Task: estimate the r²SCAN result for Fe6NiRh4Ga [P4/mmm].
Answer: cell volume V (Z = 2) 307.2 Å³ and volume per atom 12.80 Å³

Task: estimate the SevenNet-0 (machine-learned potential) result for IrRh2Pt [I-4m2].
Answer: unit cell volume 117.4 Å³ and number of formula units Z 2

Task: estimate the PBE result for Ca2AlTaO6 [P4/mmm].
Answer: conventional cell volume 117.6 Å³, number of atoms in the cell 10 and volume per atom 11.76 Å³

Task: estimate the SevenNet-0 (machine-learned potential) result for cadmium metasilicate [R-3].
Answer: cell volume (hexagonal axes) 320.8 Å³, number of atoms in the cell 30 and volume per atom 10.69 Å³

Task: estimate the MS1 result for ZrAg2In [P4mm].
Answer: unit cell volume (4 atoms) 77.74 Å³

Task: estimate the r²SCAN result for TiAuGa [R3m].
Answer: unit cell volume (hexagonal axes, 144 atoms) 2660 Å³

Task: estimate the HSE12+SOC result for Al4ZnGa [P4/mmm].
Answer: unit cell volume 97.35 Å³, number of atoms in the cell 6 and volume per atom 16.23 Å³

Task: estimate the r²SCAN result for NaYGa4 [P-6m2].
Answer: cell volume V (Z = 1) 118.1 Å³ and volume per atom 19.69 Å³

Q: What does PBEsol give for RbAlBiH [R3m]?
A: The conventional cell volume (hexagonal axes, Z = 3) is 340.1 Å³.

Task: estimate the r2SCAN+rVV10 result for CoBTe3 [P-3].
Answer: unit-cell volume 1342 Å³, number of formula units Z 12 and volume per atom 22.36 Å³

Task: estimate the vdW-DF2 result for MgCdPbZnSe4 [I-4].
Answer: unit cell volume (16 atoms) 507.4 Å³

Q: What does GFN1-xTB (tight binding) give for In2PAs [Pmn21]?
A: The unit cell volume is 218.0 Å³ and the number of atoms in the cell is 8.

Q: What does SOGGA give for simple hexagonal Si [P6/mmm]?
A: The cell volume V (1 atom) is 14.56 Å³.

Task: estimate the LDA result for LiAgPtSn [F-43m].
Answer: unit cell volume (16 atoms) 253.8 Å³

Q: What does MACE-MPA-0 (machine-learned potential) give for Ba4SeS2Te [Pmmm]?
A: The unit-cell volume is 298.2 Å³ and the number of formula units Z is 1.

Q: What does SCAN+rVV10 give for SrSnPbTe3 [Imm2]?
A: The conventional cell volume (Z = 2) is 414.4 Å³.

Q: What does r2SCAN+D3(BJ)-ATM give for TaMoO4 [I4_1md]?
A: The unit cell volume is 272.5 Å³ and the number of formula units Z is 4.

Task: estimate the r²SCAN result for BaTiO3 [Amm2].
Answer: unit cell volume 130.3 Å³ and number of formula units Z 2

Q: What does PBEsol give for TiNb3VTe2Se6 [P6_3/mmc]?
A: The cell volume V (26 atoms) is 531.4 Å³ and the volume per atom is 20.44 Å³.

Task: estimate the PBE result for AuCu3-type YIn3.
Answer: unit cell volume 101.3 Å³ and number of atoms in the cell 4

Task: estimate the PBEsol result for HgZnSSe [P3m1].
Answer: unit cell volume 95.60 Å³ and number of formula units Z 1

Task: estimate the r2SCAN+rVV10 result for CeOBr2 [P2_1/m].
Answer: cell volume (Z = 2) 197.4 Å³

Task: estimate the r2SCAN+U result for ScU3O6(OH)6 [R-3].
Answer: volume of the conventional unit cell (hexagonal axes, 66 atoms) 798.6 Å³

Q: What does PBE+U give for RbFeSnO4 [P31c]?
A: The unit-cell volume is 281.8 Å³ and the number of atoms in the cell is 14.